Simulation summary

At the r2SCAN+U level, trigonal LiTlUBr$_6$ (space group No. 163) shows a cell volume (Z = 2) of 643.3 Å³.
At the revTPSS level, trigonal Fe$_2$Al (space group No. 164) shows a unit cell volume of 35.64 Å³ and a number of atoms in the cell of 3.
According to r²SCAN, HfZrN2 (space group P63/mmc) has a cell volume of 95.05 Å³ and a number of atoms in the cell of 8.
At the GGA-PBEsol level, InGaNSb (space group R3m) shows a volume of the conventional unit cell (hexagonal axes, 12 atoms) of 257.2 Å³ and a volume per atom of 21.44 Å³.
According to GGA-PBEsol, monoclinic Cu$_2$PbO$_2$ (space group No. 15) has a conventional cell volume (Z = 4) of 289.3 Å³.
At the r²SCAN level, tetragonal CsSiN (space group No. 129) shows a unit cell volume (6 atoms) of 199.7 Å³.
According to HSE12s, trigonal BaCoSiO$_6$ (space group No. 149) (remark: not the ground state) has a unit cell volume (Z = 1) of 114.3 Å³.
At the PET-OMAD-S (machine-learned potential) level, trigonal MgZn$_5$O$_6$ (space group No. 164) shows a volume of the unit cell (Z = 1) of 115.8 Å³.
At the PET-OMAD-S (machine-learned potential) level, AlB2N2P (space group P3m1) shows a volume of the unit cell (6 atoms) of 56.37 Å³.
At the r2SCAN+U+rVV10 level, triclinic CrSnSeO$_4$ (space group No. 1) shows a unit cell volume (Z = 9) of 892.1 Å³.
At the GGA-PBEsol level, monoclinic MnCuSi (space group No. 8) (remark: doubtful) shows a unit-cell volume of 137.0 Å³ and a number of atoms in the cell of 12.
At the DFT-LDA level, tetragonal IrCuAl$_2$ (space group No. 123) shows a volume of the unit cell (4 atoms) of 51.32 Å³.
At the PET-OMat-S (machine-learned potential) level, rhombohedral Au$_2$CuSn$_4$ (space group No. 166) shows a volume of the unit cell (hexagonal axes, Z = 3) of 493.6 Å³ and a volume per atom of 23.51 Å³.
According to GGA-PBEsol, L12 FePd$_3$ (space group No. 221) has a volume of the unit cell of 56.25 Å³ and a number of formula units Z of 1.
At the GGA-PBEsol level, orthorhombic AgInSe$_2$ shows a volume of the conventional unit cell of 437.3 Å³ and a number of formula units Z of 4.
At the GGA-PBEsol level, tetragonal Fe$_2$NiB (space group No. 82) shows a unit-cell volume of 292.4 Å³ and a number of atoms in the cell of 32.
At the GGA-PBEsol level, B4 MgO shows a cell volume V of 47.40 Å³ and a number of formula units Z of 2.
At the MACE-MPA-0 (machine-learned potential) level, cubic HfRhCo$_4$ (space group No. 216) shows a volume of the conventional unit cell of 309.7 Å³, a number of atoms in the cell of 24 and a volume per atom of 12.90 Å³.
At the HSE level, orthorhombic TaIrRhZn (space group No. 44) shows a unit cell volume (8 atoms) of 117.0 Å³.
According to HSE, GaAlN2 (space group Pna21) has a unit cell volume of 173.9 Å³, a number of formula units Z of 4 and a volume per atom of 10.87 Å³.
According to PET-MAD-S 1.6+D3(BJ) (machine-learned potential), rhombohedral Sb$_2$SeTe$_2$ (space group No. 160) has a volume of the unit cell (hexagonal axes, 15 atoms) of 460.0 Å³.
According to HSE06+D3, cubic GdN (space group No. 225) has a conventional cell volume of 118.8 Å³ and a number of formula units Z of 4.
According to vdW-DF, TaS2 (space group R-3m) has a conventional cell volume (hexagonal axes) of 194.2 Å³ and a number of formula units Z of 3.
At the PET-OMAD-S (machine-learned potential) level, rhombohedral TaNb$_2$N$_3$ (space group No. 155) shows a unit cell volume (hexagonal axes, Z = 3) of 191.8 Å³.
At the GGA-PBEsol level, TaNb2 (space group Cmcm) shows a unit cell volume of 210.8 Å³ and a number of atoms in the cell of 12.
At the r²SCAN level, orthorhombic LiEu$_2$Ge$_3$ (space group No. 58) shows a unit cell volume of 562.8 Å³ and a number of formula units Z of 4.
According to MS0, Ni3Sn-type La$_3$Al (space group No. 194) has a unit cell volume of 242.1 Å³, a number of atoms in the cell of 8 and a volume per atom of 30.26 Å³.
At the r²SCAN level, hexagonal LaIr$_2$Ga$_3$ (space group No. 191) shows a unit-cell volume of 108.4 Å³ and a number of formula units Z of 1.
At the GGA-PBEsol level, Ir3Rh3Al8 (space group Pm) shows a volume of the conventional unit cell of 205.9 Å³ and a number of atoms in the cell of 14.
According to GGA-PBE, rhombohedral CsSbF$_6$ (space group No. 148) has a unit cell volume (hexagonal axes, 24 atoms) of 495.4 Å³.
According to PET-MAD-S 1.6+D3(BJ) (machine-learned potential), wurtzite ZnSe has a conventional cell volume of 89.54 Å³ and a number of atoms in the cell of 4.
At the HSE level, MgMn5Se6 (space group P-62m) shows a unit cell volume (12 atoms) of 296.4 Å³.